Computed values

- Mg6SnBi2 (Immm): r2SCAN+rVV10 N(EF) 0.44 per eV per atom
- BaBiO(BO3) (Pnma), (001) surface: r2SCAN+rVV10 surface formation energy 0.57 J/m2
- B2Co6Sn5 (P-62m): r2SCAN G 90.5 GPa, tensile modulus 228 GPa, Poisson's coefficient ν 0.26, density ρ 8.92 g/cm³, bulk modulus under hydrostatic loading 159 GPa, universal anisotropy 0.06
- Sn3S4 (C2/m): r2SCAN+rVV10 average Bader volume of Sn 19.3 Å3, average Bader volume of S 27.8 Å3
- defect chalcopyrite HgIn2Te4, at 300 K: r2SCAN+rVV10 lattice thermal conductivity along the a axis 1.5 W m⁻¹ K⁻¹, κL along b 1.5 W m⁻¹ K⁻¹, phonon thermal conductivity parallel to c 1.5 W m⁻¹ K⁻¹
- Ag3LiO2 (Ibam), electron carriers: r2SCAN + spin-orbit coupling (remark: The undoped crystal's own electrons and holes change the coefficient by 10 μV/K or more up to 10¹⁸ per cm³ at 900 K, and the second set's often at heavier doping and lower temperature too. Those values hang on the gap, and on giving electrons and holes the same relaxation time. r2SCAN usually makes a gap too narrow. HSE06 gives these bands a gap of 1.83 eV) Seebeck coefficient at 900 K and a carrier concentration of 1e+18 cm⁻³ -550 μV/K, Seebeck coefficient at 900 K and a carrier concentration of 1e+19 cm⁻³ -451 μV/K, Seebeck coefficient at 900 K and a carrier concentration of 1e+20 cm⁻³ -258 μV/K, Seebeck coefficient at 900 K and a carrier concentration of 1e+21 cm⁻³ -97 μV/K
- C3Mo4Ta2 (Cm): PET-OMat-S (machine-learned potential) lowest zone-center optical phonon frequency (negative if imaginary) 124.4 cm⁻¹
- TlAgPuBr6 (P-31c): r2SCAN+U E above hull 30 meV per atom, density ρ 5.24 g/cm³
- MoNiO6Ti (Cm): r2SCAN+U calculated smallest valence-to-conduction band separation at the same k-point 2.32 eV
- CeMgPdSi2 (I-4m2): r2SCAN nearest-neighbour spacing d(Si–Si) 2.36 Å, minimum Mg–Si interatomic distance 2.59 Å, minimum Pd–Si interatomic distance 2.59 Å, minimum Ce–Si interatomic distance 3.16 Å
- BaIn2O4 (P21/m), at 300 K: r2SCAN lattice thermal conductivity along the a axis within a single 100 nm grain 5.4 W m⁻¹ K⁻¹, lattice thermal conductivity along the b axis within a single 100 nm grain 4.4 W m⁻¹ K⁻¹, lattice thermal conductivity along the c axis within a single 100 nm grain 2.4 W m⁻¹ K⁻¹
- AlPd5Pt6 (Immm): r2SCAN imaginary part of the dielectric constant due to interband transitions at 0.5 eV 143, imaginary part of the dielectric constant due to interband transitions at 0.75 eV 80, imaginary part of the dielectric constant due to interband transitions at 1 eV 53, imaginary part of the dielectric constant due to interband transitions at 1.25 eV 41, imaginary part of the dielectric constant due to interband transitions at 1.5 eV 33, imaginary part of the dielectric constant due to interband transitions at 2 eV 21
- CaGeO5Zr (P-1), Al-for-Zr substitution, site 1a at 0 0 0: HSE06 acceptor ionization energy (0/−1) 1.48 eV, (0/−1) charge transition level below the CBM 4.19 eV
- Bi2O7Sr2 (Imma), electron carriers: HSE06 + spin-orbit coupling Seebeck coefficient at 300 K and a carrier concentration of 1e+18 cm⁻³ -343 μV/K, Seebeck coefficient at 300 K and a carrier concentration of 1e+19 cm⁻³ -160 μV/K, Seebeck coefficient at 300 K and a carrier concentration of 1e+20 cm⁻³ -45 μV/K
- BaCu2O10PtSr2Y2 (Cm): r2SCAN+U+rVV10 largest local moment 0.64 Bohr magnetons, μ_0M_s 0.00 T, energy by which FM order is favored over the best competing order -3 meV per magnetic atom
- O6Pb3U (Pnma): r2SCAN hole effective mass along the a axis 1.3 m_e, hole effective mass along [010] 1.9 m_e, effective hole mass along the crystallographic c axis 5.2 m_e
- Li4Sb4Sr3 (Immm): r2SCAN+rVV10 interband transition threshold 0.91 eV, solar absorptance of an opaque sample 69 %, visible transmittance T_vis at a film thickness of 10 nm 54 %, bandwidth of hyperbolic dispersion 0.07 eV, mean ε2 over 800–2500 nm (interband only, no Drude term) 1.3
- As4CdGa4Se (R3m), at 600 K: r2SCAN lattice thermal conductivity along the a axis within a single 100 nm grain 4.6 W m⁻¹ K⁻¹, lattice thermal conductivity along the b axis within a single 100 nm grain 4.6 W m⁻¹ K⁻¹, lattice thermal conductivity along the c axis within a single 100 nm grain 1.4 W m⁻¹ K⁻¹
- Ca2F2Se (P-3m1): TASK (remark: doubtful) orientationally averaged effective hole mass (harmonic average) 0.966 m_e
- Ho5Ni2Sb (I4/mcm): r2SCAN elastic stiffness C11 98.6 GPa, elastic stiffness C12 59.3 GPa, elastic stiffness C13 58.7 GPa, elastic stiffness C33 84.6 GPa, elastic stiffness C44 38.4 GPa, elastic stiffness C66 24.9 GPa
- MgAg6Ga4 (P-6m2): r2SCAN L* value 84, CIELAB red-green coordinate a* 4, CIELAB yellow-blue coordinate b* -2, chroma in the CIE L*a*b* colour space 4
- TiRh6Ir (Fm-3m): r2SCAN imaginary part of the dielectric constant due to interband transitions at 3 eV 20, imaginary part of the dielectric constant due to interband transitions at 5 eV 6.8
- CuPdSc (I4mm): r2SCAN N(EF) 0.59 per eV per atom
- Cl5CuRb2 (I4mm): r2SCAN+rVV10 E above hull 33 meV per atom, cohesive energy of the solid 3.03 eV per atom, density ρ 3.05 g/cm³